crystal; space group; theory; result
magnesium aluminum germanide (Mg6AlGe); P4/mmm, No. 123; DFT (PBEsol); volume of the conventional unit cell (Z = 1) 161.2 Å³
ordered PbS0.5Te0.5; P4/mmm, No. 123; DFT-LDA; "volume of the conventional unit cell (4 atoms) 116.9 Å³; volume per atom 29.22 Å³"
Na4AlGe; P4/nmm; DFT (PBEsol); "volume of the conventional unit cell 345.4 Å³; number of formula units Z 2"
In3GaP4; R3m; PET-OMAD-S (machine-learned potential); "volume of the conventional unit cell (hexagonal axes) 578.0 Å³; number of atoms in the cell 24"